First-principles data

formula; symmetry; method; principal component of the electric field gradient at the chlorine site [×10²¹ V/m²]; chlorine electric field gradient (EFG) asymmetry parameter; size of the Cl NMR quadrupolar coupling CQ [MHz]; highest pure quadrupole resonance frequency of chlorine [MHz]
Cl6CrLiRb2; P-3m1, No. 164; r²SCAN+U+rVV10; 11.0; 0.20; 21.7; 10.9